[r2SCAN] orthorhombic Mg₂ScLa₃ in Cmmm, no. 65: La 5d partial density of states at the Fermi level per eV per La atom = 1.48, La 4f partial density of states at the Fermi level per eV per La atom = 0.14, Sc 3d partial density of states at the Fermi level per eV per Sc atom = 1.47
[r2SCAN] cubic GaAgYLa in F4̄3m, no. 216: La 5d partial density of states at the Fermi level per eV per La atom = 1.05, La 4f partial density of states at the Fermi level per eV per La atom = 0.066, Y 4d partial density of states at the Fermi level per eV per Y atom = 1.04, Ag 4d partial density of states at the Fermi level per eV per Ag atom = 0.092, Ga 4s partial density of states at the Fermi level per eV per Ga atom = 0.021, Ga 4p partial density of states at the Fermi level per eV per Ga atom = 0.14
[r2SCAN+rVV10] rhombohedral Eu₂AsI in R3̄m, no. 166: Eu 5d partial density of states at the Fermi level per eV per Eu atom = 0.042, Eu 4f partial density of states at the Fermi level per eV per Eu atom = 0.60, As 4s partial density of states at the Fermi level per eV per As atom = 0.00, As 4p partial density of states at the Fermi level per eV per As atom = 0.036, I 5p partial density of states at the Fermi level per eV per I atom = 0.013
[r2SCAN] trigonal Ni₂CoSb₆ in P3̄1m, no. 162: Co 3d partial density of states at the Fermi level per eV per Co atom = 0.25, Ni 3d partial density of states at the Fermi level per eV per Ni atom = 0.17, Sb 5s partial density of states at the Fermi level per eV per Sb atom = 0.019, Sb 5p partial density of states at the Fermi level per eV per Sb atom = 0.28
[r2SCAN] rhombohedral Al₆Ga₁₂Zn in R3̄, no. 148: Zn 3d partial density of states at the Fermi level per eV per Zn atom = 0.015, Ga 4s partial density of states at the Fermi level per eV per Ga atom = 0.11, Ga 4p partial density of states at the Fermi level per eV per Ga atom = 0.25, Al 3p partial density of states at the Fermi level per eV per Al atom = 0.22
[r2SCAN] monoclinic SnAu₂Ca₂ in C2/c, no. 15: Ca 3d partial density of states at the Fermi level per eV per Ca atom = 0.27, Au 5d partial density of states at the Fermi level per eV per Au atom = 0.046, Sn 5s partial density of states at the Fermi level per eV per Sn atom = 0.039, Sn 5p partial density of states at the Fermi level per eV per Sn atom = 0.20
[r2SCAN] orthorhombic AlIrLa in Pbcm, no. 57: La 5d partial density of states at the Fermi level per eV per La atom = 0.51, La 4f partial density of states at the Fermi level per eV per La atom = 0.062, Ir 5d partial density of states at the Fermi level per eV per Ir atom = 0.23, Al 3p partial density of states at the Fermi level per eV per Al atom = 0.32
[r2SCAN+rVV10] orthorhombic Ag₃SbTe₄ in Pmn2₁, no. 31: Ag 4d partial density of states at the Fermi level per eV per Ag atom = 0.009, Sb 5s partial density of states at the Fermi level per eV per Sb atom = 0.023, Sb 5p partial density of states at the Fermi level per eV per Sb atom = 0.002, Te 5s partial density of states at the Fermi level per eV per Te atom = 0.001, Te 5p partial density of states at the Fermi level per eV per Te atom = 0.042
[r2SCAN] Sc6Mg2CS in Fm-3m: Sc 3d partial density of states at the Fermi level per eV per Sc atom = 1.02, C 2p partial density of states at the Fermi level per eV per C atom = 0.035, S 3p partial density of states at the Fermi level per eV per S atom = 0.015
[r2SCAN] cubic ZrMg₃ in Pm3̄m, no. 221: Zr 4d partial density of states at the Fermi level per eV per Zr atom = 1.91
[r2SCAN] orthorhombic AgAs in P2₁2₁2₁, no. 19: Ag 4d partial density of states at the Fermi level per eV per Ag atom = 0.017, As 4s partial density of states at the Fermi level per eV per As atom = 0.007, As 4p partial density of states at the Fermi level per eV per As atom = 0.084
[r2SCAN] orthorhombic FeZr in Cmcm, no. 63: Zr 4d partial density of states at the Fermi level per eV per Zr atom = 0.96, Fe 3d partial density of states at the Fermi level per eV per Fe atom = 0.64
[r2SCAN] Sc3WC3 in Cmcm: Sc 3d partial density of states at the Fermi level per eV per Sc atom = 0.74, W 5d partial density of states at the Fermi level per eV per W atom = 0.77, C 2p partial density of states at the Fermi level per eV per C atom = 0.15
[r2SCAN] orthorhombic AgPd₃Mg₂ in Cmmm, no. 65: Pd 4d partial density of states at the Fermi level per eV per Pd atom = 0.11, Ag 4d partial density of states at the Fermi level per eV per Ag atom = 0.047
[r2SCAN] orthorhombic SnAl₂La₆ in Immm, no. 71: La 5d partial density of states at the Fermi level per eV per La atom = 0.97, La 4f partial density of states at the Fermi level per eV per La atom = 0.085, Al 3p partial density of states at the Fermi level per eV per Al atom = 0.41, Sn 5s partial density of states at the Fermi level per eV per Sn atom = 0.020, Sn 5p partial density of states at the Fermi level per eV per Sn atom = 0.23
[r2SCAN] TaMo9 in P21/m: Ta 5d partial density of states at the Fermi level per eV per Ta atom = 0.34, Mo 4d partial density of states at the Fermi level per eV per Mo atom = 0.47